DFT results

In7P2As3Sb2 (Cm) by GFN1-xTB (tight binding) → volume of the unit cell 812.6 Å³, number of formula units Z 2, volume per atom 29.02 Å³
Al3 Co4 Si1 (#123) by DFT-PBEsol → volume of the unit cell (Z = 1) 88.33 Å³
Cd1 Fe2 V1 (#225) by DFT-PBEsol (remark: doubtful) → volume of the unit cell (16 atoms) 205.1 Å³
1T-tin diselenide by r2SCANh → volume of the unit cell 83.07 Å³, number of formula units Z 1, volume per atom 27.69 Å³
titanium aluminide (#129) by WC → volume of the unit cell (Z = 2) 64.59 Å³, volume per atom 16.15 Å³
I1 La5 Sn3 (#193) by MACE-MPA-0 (machine-learned potential) → volume of the unit cell (Z = 2) 594.7 Å³, volume per atom 33.04 Å³
Ba1 I1 Sb1 Sr1 (#160) by DFT-r2SCAN → volume of the unit cell (hexagonal axes, Z = 3) 519.8 Å³
Ru1 Ta2 W1 (#123) by DFT-PBE → volume of the unit cell 66.06 Å³, number of formula units Z 1
Ge1 Mg1 O4 Rb2 (#82) by SevenNet-l3i5 (machine-learned potential) → volume of the unit cell 278.0 Å³, number of formula units Z 2
Ca1 Ge2 Mg5 O2 (#44) by SG4 → volume of the unit cell 316.3 Å³, number of atoms in the cell 20, volume per atom 15.82 Å³
Ca2 Cd1 Pd2 (#71) by DFT-r2SCAN → volume of the unit cell 225.9 Å³, number of atoms in the cell 10
Al2 Ga2 Ge1 O8 (#12) by DFT-r2SCAN → volume of the unit cell (26 atoms) 272.2 Å³
Sb3 Sn1 U2 Zr3 (#193) by DFT-r2SCAN → volume of the unit cell 420.7 Å³, number of atoms in the cell 18, volume per atom 23.37 Å³
Al2Ge4O11 (P-1) by rev-vdW-DF2 → volume of the unit cell (Z = 1) 235.1 Å³
barium azide (#11) by DFT-HSE06 → volume of the unit cell (14 atoms) 231.0 Å³, volume per atom 16.50 Å³
Ge1 Hf2 O8 Ti1 (#1) by DFT-PBE → volume of the unit cell (Z = 1) 130.6 Å³, volume per atom 10.88 Å³
B11 TiAu (#129) by BLYP → volume of the unit cell 72.00 Å³, number of formula units Z 2
Cu1 Hf2 S4 (#227) by DFT-r2SCAN → volume of the unit cell 1099 Å³, number of atoms in the cell 56
YLu3Sb2Te2 (Cm) by r2SCAN+D3(BJ)-ATM → volume of the unit cell (16 atoms) 445.9 Å³
Mn5 O16 Sc3 Ti4 (#1) by r2SCAN+U → volume of the unit cell (28 atoms) 333.2 Å³
Cs1 Dy1 Te3 Zn1 (#63) by DFT-r2SCAN → volume of the unit cell 882.5 Å³, number of formula units Z 4
La2 Ni1 Sb1 (#62) by PET-OMat-S (machine-learned potential) → volume of the unit cell (16 atoms) 446.2 Å³, volume per atom 27.89 Å³
Cu3 Ga2 Hf2 Ni1 (#156) by DFT-PBEsol → volume of the unit cell (Z = 1) 116.6 Å³
ZrTaC2 (R3m) by PET-OMAD-S (machine-learned potential) → volume of the unit cell (hexagonal axes) 178.5 Å³, number of atoms in the cell 12, volume per atom 14.87 Å³